DFT results

When PbHgF6 in R-3 is calculated with r2SCAN, the unit cell volume (hexagonal axes, 24 atoms) is 383.8 Å³.
When HgBe<sub>4</sub>SSe<sub>4</sub> in No. 160 is calculated with HSE06, the unit cell volume (hexagonal axes, Z = 3) is 556.0 Å³.